## Pd4S in P-421c
SevenNet-l3i5 (machine-learned potential) results
unit cell volume (10 atoms): 153.3 Å³

## Cu4In3Sb in Cmmm
DFT-PBEsol results
conventional cell volume: 299.9 Å³
number of formula units Z: 2

## Be4CdTe5 in I-4m2
HISS results
unit cell volume (Z = 2): 489.4 Å³

## Sr2Pt4SnGe3 in P-4m2
DFT-r2SCAN results
cell volume V: 205.2 Å³
number of formula units Z: 1
volume per atom: 20.52 Å³

## GaAlNP in Pmn21
rev-vdW-DF2 results
conventional cell volume (8 atoms): 123.6 Å³

## chalcopyrite ZnSnN2 in I-42d
DFT-r2SCAN results
unit cell volume (16 atoms): 216.3 Å³
volume per atom: 13.52 Å³

## YPt2Zn in R-3m
DFT-r2SCAN results
volume of the unit cell (hexagonal axes): 226.3 Å³
number of formula units Z: 3

## CaHf3C2N2 in R-3m
DFT-r2SCAN results
volume of the conventional unit cell (hexagonal axes, 48 atoms): 612.0 Å³